Calculated properties

MnCuRb2S4 in Fddd, No. 70 by r2SCAN+rVV10 -> formation energy from the elements -0.9 eV per atom